Calculated properties

[r²SCAN+rVV10 with HSE06 band edges] Fd3̄m Si(111)/R3̄m La₂GeI₂(0001) interface: valence band discontinuity ΔEv (positive if higher in the film) = -0.11 eV, conduction band discontinuity ΔEc (positive if higher in the film) = 0.37 eV
[DFT-r2SCAN] tetragonal Sr₂MgPd₃Ge₄ (space group P4̄m2): elastic shear modulus = 32.9 GPa, modulus of elasticity = 87.0 GPa, Poisson's coefficient ν = 0.32, ρ_calc = 6.58 g/cm3, modulus of hydrostatic compression = 81.2 GPa, universal anisotropy index A^U = 0.43